{"formula": "Na2P2S6", "sg": "P2_1/m", "case": "electron transport", "xc": "r2SCAN with spin–orbit coupling", "highest power factor over relaxation time (300 K) [×10¹⁰ W/(m K² s)]": 8.4}